intermetallic ScNi2Al5 (space group Immm, #71) by MACE-MPA-0 (machine-learned potential) => conventional cell volume (Z = 2) 250.9 Å³
Hg3Te2I2 (space group C2) by r2SCAN => conventional cell volume 1053 Å³, number of formula units Z 4, volume per atom 37.59 Å³
WAlO4 (tungsten aluminum oxide) (space group C2/m, #12) by PBEsol => conventional cell volume (24 atoms) 237.8 Å³
bcc Fe (space group Im-3m, #229) by LDA => conventional cell volume 20.83 Å³, number of atoms in the cell 2
Na2Sr2PbO5 (sodium strontium lead oxide) (space group C2/m, #12) by r2SCAN => conventional cell volume (Z = 2) 299.4 Å³
ScGaN2 (space group R-3m) by LDA => conventional cell volume (hexagonal axes) 242.6 Å³, number of formula units Z 6, volume per atom 10.11 Å³
Ba5Ga2Sb (barium gallium antimonide) (space group I4/mcm, #140) by r2SCAN => conventional cell volume (Z = 4) 1300 Å³
Hf2TiCo2Si3 (hafnium titanium cobalt silicide) (space group Cmcm, #63) by r2SCAN => conventional cell volume (Z = 4) 466.2 Å³